{"formula": "Mn6Fe7", "sg": "I4/mmm, no. 139", "xc": "DFT-r2SCAN", "conventional cell volume (26 atoms) [Å³]": 335.9, "volume per atom [Å³]": 12.92}
{"formula": "Cs2CaCl4", "sg": "I4/mmm, no. 139", "xc": "DFT-r2SCAN", "conventional cell volume [Å³]": 501.2, "number of atoms in the cell": 14}
{"formula": "ZnInSbSe", "sg": "R3m", "xc": "r2SCAN+rVV10", "conventional cell volume (hexagonal axes) [Å³]": 346.8, "number of atoms in the cell": 12}
{"formula": "LaY", "sg": "R3m", "xc": "DFT-PBE", "conventional cell volume (hexagonal axes) [Å³]": 625.0, "number of atoms in the cell": 18, "volume per atom [Å³]": 34.72}
{"formula": "Ti2MoC3", "sg": "Pnma, no. 62", "xc": "DFT-r2SCAN", "conventional cell volume [Å³]": 243.6, "number of formula units Z": 4}
{"formula": "Os3Ir7Al11", "sg": "Cmmm, no. 65", "xc": "DFT-r2SCAN", "conventional cell volume (Z = 4) [Å³]": 1127}
{"formula": "Zr4Ir7Co", "sg": "C2/m, no. 12", "xc": "PET-OMat-S (machine-learned potential)", "conventional cell volume [Å³]": 399.1, "number of formula units Z": 2}
{"formula": "InAl2P2Sb", "sg": "Imm2", "xc": "DFT (LDA)", "conventional cell volume [Å³]": 288.6, "number of formula units Z": 2, "volume per atom [Å³]": 24.05}
{"formula": "IrGe", "sg": "Pnma, no. 62", "xc": "PET-OMat-S (machine-learned potential)", "conventional cell volume [Å³]": 128.1, "number of formula units Z": 4, "volume per atom [Å³]": 16.01}
{"formula": "In5BP6", "sg": "Cm", "xc": "PET-OMat-S (machine-learned potential)", "conventional cell volume (24 atoms) [Å³]": 558.7}
{"formula": "Hf2Pd9Sb", "sg": "P4/mmm, no. 123", "xc": "DFT-r2SCAN", "conventional cell volume [Å³]": 191.3, "number of formula units Z": 1}
{"formula": "Zr3NbN4", "sg": "Pm-3m", "xc": "PET-OMat-S (machine-learned potential)", "conventional cell volume (Z = 1) [Å³]": 94.69, "volume per atom [Å³]": 11.84}
{"formula": "CeYb3ThO5", "sg": "R3m, no. 160", "xc": "r2SCAN+U", "conventional cell volume (hexagonal axes) [Å³]": 449.4, "number of formula units Z": 3, "volume per atom [Å³]": 14.98}
{"formula": "Ag2SiO3", "sg": "P21/c, no. 14", "xc": "DFT-r2SCAN", "conventional cell volume [Å³]": 975.6, "number of atoms in the cell": 72}
{"formula": "Hf3Rh6Zn2Ga", "sg": "Immm, no. 71", "xc": "DFT-HSE06", "conventional cell volume [Å³]": 363.9, "number of formula units Z": 2}
{"formula": "CuMn2InTe4", "sg": "I-42m, no. 121", "xc": "DFT-PBEsol", "conventional cell volume [Å³]": 465.4, "number of atoms in the cell": 16}
{"formula": "CoAlRuCu", "sg": "I4/mmm", "xc": "DFT-HSE06", "conventional cell volume (Z = 4) [Å³]": 205.0}
{"formula": "CoCu", "sg": "C2", "xc": "SevenNet-0 (machine-learned potential)", "conventional cell volume (16 atoms) [Å³]": 182.9}
{"formula": "PbNiF6", "sg": "R-3, no. 148", "xc": "DFT-r2SCAN", "conventional cell volume (hexagonal axes) [Å³]": 320.6, "number of formula units Z": 3}
{"formula": "Sr2NiCuP2", "sg": "P-6m2, no. 187", "xc": "PET-OMat-S (machine-learned potential)", "conventional cell volume (6 atoms) [Å³]": 123.2}
{"formula": "ordered Ca0.5Sr0.5TiO3", "sg": "Fm-3m, no. 225", "xc": "DFT-PBE", "conventional cell volume (40 atoms) [Å³]": 480.4, "volume per atom [Å³]": 12.01}
{"formula": "Fr8HfZrTe8", "sg": "Amm2", "xc": "DFT-HSE06", "conventional cell volume [Å³]": 1953, "number of atoms in the cell": 36, "volume per atom [Å³]": 54.24}
{"formula": "MgY6Ag", "sg": "P-6m2", "xc": "SevenNet-l3i5 (machine-learned potential)", "conventional cell volume (8 atoms) [Å³]": 233.3}
{"formula": "MgFePd6", "sg": "P4/mmm, no. 123", "xc": "DFT-PBEsol", "conventional cell volume (Z = 1) [Å³]": 115.2}
{"formula": "CaPt2Al3", "sg": "P6/mmm, no. 191", "xc": "DFT-PBE", "conventional cell volume [Å³]": 109.3, "number of formula units Z": 1}
{"formula": "VSnS4", "sg": "Cmmm, no. 65", "xc": "DFT-PBEsol", "conventional cell volume (12 atoms) [Å³]": 241.9}
{"formula": "TiNiZnAl", "sg": "F-43m, no. 216", "xc": "DFT-r2SCAN", "conventional cell volume (Z = 4) [Å³]": 215.2}
{"formula": "SF4", "sg": "P212121", "xc": "PET-MAD-S 1.6+D3(BJ) (machine-learned potential)", "remark": "doubtful: it relaxed to a cell whose proportions differ from the given one's by over 8%", "conventional cell volume (20 atoms) [Å³]": 285.5, "volume per atom [Å³]": 14.27}
{"formula": "AuCoS2", "sg": "P2/c, no. 13", "xc": "DFT-r2SCAN", "conventional cell volume [Å³]": 132.8, "number of formula units Z": 2}
{"formula": "Mg2MnVO4", "sg": "I-4m2, no. 119", "xc": "r2SCAN+U", "conventional cell volume [Å³]": 159.2, "number of formula units Z": 2, "volume per atom [Å³]": 9.950}
{"formula": "Pd5Pt", "sg": "P-62m", "xc": "r2SCAN-L", "conventional cell volume [Å³]": 92.38, "number of atoms in the cell": 6}
{"formula": "half-Heusler TaIrSn", "xc": "DFT-HSE06", "conventional cell volume [Å³]": 235.7, "number of atoms in the cell": 12, "volume per atom [Å³]": 19.64}